{"formula": "Ca₂La₃GeAs₂N", "sg": "Cmcm, No. 63", "case": "temperature: 300, bands: hse06, doping: 20", "xc": "r²SCAN's bands fitted to HSE06's (with spin-orbit coupling)", "band gap (+) or band overlap (−) of the band structure used, in HSE06 with SOC [eV]": -0.09}